{"compound": "ordered FeAs₀.₅Sb₀.₅", "space_group": "Amm2", "method": "PET-OMat-S (machine-learned potential)", "volume of the conventional unit cell (24 atoms) [Å³]": 379.9, "volume per atom [Å³]": 15.83}
{"compound": "Ag₃Ir", "space_group": "P6̄m2", "method": "PET-OMat-S (machine-learned potential)", "volume of the conventional unit cell [Å³]": 66.39, "number of formula units Z": 1}
{"compound": "InB₃N₃P", "space_group": "Imm2", "method": "r2SCAN+D3(BJ)", "volume of the conventional unit cell [Å³]": 220.2, "number of formula units Z": 2}
{"compound": "Hf₂CS MAX phase", "space_group": "P6₃/mmc", "method": "WC", "volume of the conventional unit cell (Z = 2) [Å³]": 116.8, "volume per atom [Å³]": 14.60}
{"compound": "ordered In₀.₆Al₀.₄N", "space_group": "R3̄m", "method": "PET-MAD-S 1.6 (machine-learned potential)", "volume of the conventional unit cell (hexagonal axes, 30 atoms) [Å³]": 324.6}
{"compound": "Ga₆AsSb₅", "space_group": "Cm", "method": "PET-OMat-S (machine-learned potential)", "volume of the conventional unit cell [Å³]": 694.2, "number of formula units Z": 2, "volume per atom [Å³]": 28.93}
{"compound": "LaScNiO₄", "space_group": "I4mm", "method": "GGA-PBEsol", "volume of the conventional unit cell [Å³]": 162.6, "number of formula units Z": 2}
{"compound": "defect chalcopyrite ZnIn₂Te₄", "method": "GGA-PBEsol", "volume of the conventional unit cell (14 atoms) [Å³]": 459.3, "volume per atom [Å³]": 32.81}
{"compound": "Ti₄Nb₃Pt₂", "space_group": "P3̄m1", "method": "PET-OMat-S (machine-learned potential)", "volume of the conventional unit cell (9 atoms) [Å³]": 148.0}
{"compound": "Ni₄In₇Sb", "space_group": "R3m", "method": "GGA-PBE", "volume of the conventional unit cell (hexagonal axes) [Å³]": 730.5, "number of atoms in the cell": 36}
{"compound": "In₃BN₃Sb", "space_group": "P3m1", "method": "SCAN+rVV10", "volume of the conventional unit cell (8 atoms) [Å³]": 131.5}
{"compound": "HfZr₂O", "space_group": "Pnna", "method": "r2SCAN+rVV10", "volume of the conventional unit cell [Å³]": 282.2, "number of atoms in the cell": 16}
{"compound": "Li₂BaP₂", "space_group": "I4/mmm", "method": "r²SCAN", "volume of the conventional unit cell (Z = 2) [Å³]": 199.9}
{"compound": "Hf₂Ti₃MoN₆", "space_group": "Cm", "method": "SevenNet-0 (machine-learned potential)", "volume of the conventional unit cell [Å³]": 250.4, "number of formula units Z": 2}
{"compound": "Ir₇Ni", "space_group": "C2/m", "method": "GFN1-xTB (tight binding)", "volume of the conventional unit cell (16 atoms) [Å³]": 238.0}
{"compound": "PbCdSe2", "space_group": "Cm", "method": "rev-vdW-DF2", "volume of the conventional unit cell [Å³]": 213.4, "number of formula units Z": 2}
{"compound": "Ta2Mo3Ni", "space_group": "R-3m", "method": "GGA-PBEsol", "volume of the conventional unit cell (hexagonal axes) [Å³]": 279.8, "number of formula units Z": 3}
{"compound": "RhCu", "space_group": "P6̄m2", "method": "GGA-PBE", "volume of the conventional unit cell [Å³]": 26.63, "number of formula units Z": 1}
{"compound": "VCo", "space_group": "Pm3̄m", "method": "HSEsol", "volume of the conventional unit cell (Z = 1) [Å³]": 23.70, "volume per atom [Å³]": 11.85}
{"compound": "Co3PO7", "space_group": "R3m", "method": "SevenNet-0 (machine-learned potential)", "remark": "not the ground state", "volume of the conventional unit cell (hexagonal axes, Z = 3) [Å³]": 386.3}
{"compound": "Hf₂Se₃S₃", "space_group": "Pm", "method": "HSE06+D3", "volume of the conventional unit cell [Å³]": 170.3, "number of formula units Z": 1}
{"compound": "dolomite-type BaB₂SnO₆", "method": "PET-OMAD-S (machine-learned potential)", "volume of the conventional unit cell (hexagonal axes, 30 atoms) [Å³]": 387.2}
{"compound": "V₂CoRh₆", "space_group": "Fmmm", "method": "r²SCAN", "volume of the conventional unit cell (36 atoms) [Å³]": 477.4, "volume per atom [Å³]": 13.26}
{"compound": "NbRuZn", "space_group": "P6₃/mmc", "method": "HISS+SOC", "volume of the conventional unit cell (6 atoms) [Å³]": 89.10, "volume per atom [Å³]": 14.85}